La₃Ir₂Ga₄ (space group C2/m) / r²SCAN / shear modulus of elasticity 28.1 GPa / Young's modulus (Y) 75.2 GPa / negative ratio of transverse to axial strain 0.34 / volumetric mass density 8.82 g/cc / bulk modulus B 71.4 GPa / AU 0.65